DFT results

With optB88-vdW, we obtain for Sr₃Bi₂Se₄Te₂ (R-3m) a volume of the unit cell (hexagonal axes) of 1061 Å³ and a number of formula units Z of 3.

Calculations on BP (Fm-3m) with rSCAN yield a volume of the unit cell of 80.24 Å³, a number of atoms in the cell of 8 and a volume per atom of 10.03 Å³.

With r²SCAN, we obtain for δ-Lu₆UO₁₂ a volume of the unit cell (hexagonal axes) of 760.4 Å³, a number of formula units Z of 3 and a volume per atom of 13.34 Å³.

Calculations on TiZrN2 (P-6m2) with WC yield a volume of the unit cell of 42.46 Å³ and a number of formula units Z of 1.

Calculations on LaCuF₆ (R-3) with SevenNet-l3i5 (machine-learned potential) (remark: doubtful: it relaxed to a cell whose proportions differ from the given one's by over 8%) yield a volume of the unit cell (hexagonal axes) of 427.1 Å³ and a number of formula units Z of 3.

Calculations on zinc-blende SiGe with GFN1-xTB (tight binding) yield a volume of the unit cell of 185.1 Å³, a number of formula units Z of 4 and a volume per atom of 23.14 Å³.

Calculations on Ag2ClBr (Imma) with PET-MAD-S 1.6 (machine-learned potential) yield a volume of the unit cell (32 atoms) of 731.5 Å³.

Calculations on Rh₇Ag (Fm-3m) with r²SCAN yield a volume of the unit cell of 451.3 Å³ and a number of atoms in the cell of 32.

With MACE-MPA-0 (machine-learned potential), we obtain for Sr₂MgO₂I₂ (C2/m) a volume of the unit cell of 365.2 Å³ and a number of atoms in the cell of 14.

Calculations on MgZrSe₂ (P6₃/mmc) with SevenNet-l3i5+D3(BJ) (machine-learned potential) yield a volume of the unit cell (8 atoms) of 160.9 Å³.

Calculations on Hf₄Ti₄Ni₃Pd (Pm) with GGA-PBEsol yield a volume of the unit cell (Z = 1) of 198.5 Å³.

Calculations on CdAg₅Zn₂ (I4/mmm) with r²SCAN yield a volume of the unit cell (16 atoms) of 270.7 Å³.